We ran PBE+U on monoclinic Cd2CrP2O9 (space group Cc, monoclinic) and found that its unit cell volume (Z = 4) is 841.1 Å³ and its volume per atom is 15.02 Å³.